Computed values

Q: What does r2SCAN+rVV10 with HSE06 band edges give for P4/mbm Nb3Si2(100) on F-43m GaN(110) (remark: this method failed a lab check: a barrier's change between two metals on one substrate)?
A: The electron injection barrier is 0.72 eV and the hole injection barrier is 2.28 eV.